Within HSE06+D3, Bi2GeTe4 [R-3m] is found to have a formation energy from the elements of -0.2 eV atom⁻¹. Experimentally, it has a formation enthalpy of -114 kJ/mol.

Interstitial S in triclinic WO3 [P-1] was studied in the study of a defect (r2SCAN, against HSE06's band edges), where its defect formation energy E_f (EF at midgap, most favorable chemical potentials) equals -2.20 eV and its interstitial formation energy at mid-gap (elemental reference) equals -2.20 eV.

LiTlCaO3 [P21/m] was studied in HSE06, where its calculated VBM–CBM gap equals 2.4 eV.

Pd2MnAl [P4/mmm] was studied in r2SCAN, where its formation energy from the elements equals -0.7 eV atom⁻¹.

Li6PO5Cl [F-43m] was studied in PBEsol, where its electron effective mass equals 0.58 m_0.

Ba2LaTeO6 [I4/m] was studied in r2SCAN, where its ρλ figure of merit along the worst transport axis equals 44.7 ×10⁻¹⁶ Ω m² and its degree of spin polarization of the current equals -4 %.

Within r2SCAN+rVV10, tetragonal Bi2O2Se(103) grown on monoclinic Ba2ZnO3(001) is found to have a work of separation (WoS) of 0.98 J/m2, a shortest distance across the interface of 2.12 Å and an interfacial dipole energy of 1.58 eV.

LiS [Fm-3m] was studied in RPA@r2SCAN, where its formation energy from the elements equals -0.7 eV atom⁻¹.